{"compound": "2D heterostructure HfSeS/PdS2", "method": "r2SCAN+rVV10", "binding energy Eb [meV Å⁻²]": 14.42, "interlayer distance [angstrom]": 3.201, "interface dipole potential step [eV]": 0.058}
{"compound": "In2Se3-oct on HfNCl", "method": "r2SCAN+rVV10", "binding energy Eb [meV Å⁻²]": 12.17, "interlayer distance [angstrom]": 3.454, "interface dipole potential step [eV]": 0.089}
{"compound": "2D heterostructure WS2/CdPSe3", "method": "r2SCAN+rVV10", "binding energy Eb [meV Å⁻²]": 15.1, "interlayer distance [angstrom]": 3.48, "interface dipole potential step [eV]": 0.0453}
{"compound": "2D heterostructure SnO/MoSi2N4", "method": "r2SCAN+rVV10", "binding energy Eb [meV Å⁻²]": 13.4, "interlayer distance [angstrom]": 3.77, "interface dipole potential step [eV]": 0.139}
{"compound": "WTeS on Cu2WS4", "method": "r2SCAN+rVV10", "binding energy Eb [meV Å⁻²]": 14.5, "interlayer distance [angstrom]": 3.23, "interface dipole potential step [eV]": -0.00126}
{"compound": "2D heterostructure PdSe2/PtSSe", "method": "r2SCAN+rVV10", "binding energy Eb [meV Å⁻²]": 15.46, "interlayer distance [angstrom]": 3.276, "interface dipole potential step [eV]": -0.007}
{"compound": "2D heterostructure MoTeS/BiOBr", "method": "r2SCAN+rVV10", "binding energy Eb [meV Å⁻²]": 14.0, "interlayer distance [angstrom]": 3.37, "interface dipole potential step [eV]": 0.0810}
{"compound": "2D heterostructure PtSTe/Mo0.75W0.25S2", "method": "r2SCAN+rVV10", "binding energy Eb [meV Å⁻²]": 16.2, "interlayer distance [angstrom]": 3.64, "interface dipole potential step [eV]": -0.128}